{"compound": "MgZn₃Sb₄", "space_group": "P2₁", "method": "r2SCAN+rVV10", "total magnetic moment per formula unit [μB]": 0.00}
{"compound": "Mn₂FeIr₅", "space_group": "P4/mmm", "method": "DFT-r2SCAN", "total magnetic moment per formula unit [μB]": 0.00}
{"compound": "MoReS₄", "space_group": "P6̄m2", "method": "DFT (LDA)", "total magnetic moment per formula unit [μB]": 0.00}
{"compound": "Mn₂W₃N₅", "space_group": "P6̄m2", "method": "DFT-r2SCAN", "total magnetic moment per formula unit [μB]": 0.00}
{"compound": "Mg₅FeNi₂O₈", "space_group": "P4/mmm", "method": "OFR2", "remark": "not the ground state", "total magnetic moment per formula unit [μB]": 7.94}
{"compound": "LuY₂Al", "space_group": "P4/mmm", "method": "DFT-PBEsol", "total magnetic moment per formula unit [μB]": 0.00}
{"compound": "CdI2-type manganese diiodide", "method": "RPBE", "remark": "in its own antiferromagnetic order", "total magnetic moment per formula unit [μB]": 0.00}
{"compound": "Ti₂Au₃Ag", "space_group": "P4mm", "method": "PBEsol+SOC", "remark": "another spin order may be lower", "total magnetic moment per formula unit [μB]": 0.64}
{"compound": "In3SbS4", "space_group": "P4/mmm", "method": "r2SCAN+rVV10", "total magnetic moment per formula unit [μB]": 0.00}
{"compound": "SrBaRu2O6", "space_group": "Fm-3m", "method": "AM05", "remark": "doubtful; another spin order may be lower", "total magnetic moment per formula unit [μB]": 3.42}
{"compound": "RbMgAs", "space_group": "P4/nmm", "method": "r2SCAN+rVV10", "total magnetic moment per formula unit [μB]": 0.00}
{"compound": "YZn₃Ga", "space_group": "I4mm", "method": "DFT-r2SCAN", "total magnetic moment per formula unit [μB]": 0.00}
{"compound": "BaIrSiO₆", "space_group": "P312", "method": "optB88-vdW", "remark": "another spin order may be lower", "total magnetic moment per formula unit [μB]": 1.14}
{"compound": "aragonite calcium carbonate", "method": "DFT-r2SCAN", "total magnetic moment per formula unit [μB]": 0.00}
{"compound": "TmPtAl", "space_group": "Pnma", "method": "DFT-PBE", "remark": "4f moments left out", "total magnetic moment per formula unit [μB]": 0.00}
{"compound": "Ba₅AuSb₃", "space_group": "P6₃/mcm", "method": "DFT-r2SCAN", "total magnetic moment per formula unit [μB]": 0.00}